Computed values

With r2SCAN meta-GGA, we obtain for monoclinic MoO2 [P21/c] an intraband plasma frequency Ωp of 2.4 eV, a root-mean-square Fermi velocity of 0.40 ×10⁶ m/s, a N_↑(EF) + N_↓(EF) of 0.15 per eV per atom, a λep of 0.22, a λtr of 0.25 and an energy below which phonons contribute 50% of the transport coupling constant λtr of 42 meV.